Simulation summary

Q: What does DFT-PBEsol give for Sr4Ir4Ga2PbGe (#107)?
A: The volume of the conventional unit cell (Z = 2) is 563.9 Å³ and the volume per atom is 23.49 Å³.

Task: estimate the PET-OMAD-S (machine-learned potential) result for In3Ga4AlSb8 (#6).
Answer: unit cell volume 493.1 Å³ and number of atoms in the cell 16

Task: estimate the r2SCAN+D3(BJ) result for Mo3Se4Te2 (#156).
Answer: unit cell volume 204.4 Å³, number of formula units Z 1 and volume per atom 22.71 Å³

Q: What does r2SCAN+rVV10 give for CrRuTe3 (C2/m)?
A: The volume of the conventional unit cell is 462.8 Å³ and the number of atoms in the cell is 20.

Task: estimate the SCAN result for Ca3Al2Si3O12 garnet.
Answer: cell volume V 1650 Å³ and number of formula units Z 8

Task: estimate the PET-OMat-S (machine-learned potential) result for Cr3Pd4 (#139).
Answer: unit cell volume 193.8 Å³ and number of atoms in the cell 14

Task: estimate the DFT-PBEsol result for WPN3 (#38).
Answer: unit-cell volume (10 atoms) 133.2 Å³

Task: estimate the DFT-PBEsol result for CaZn4Se4Te (Imm2).
Answer: unit-cell volume 510.9 Å³ and number of formula units Z 2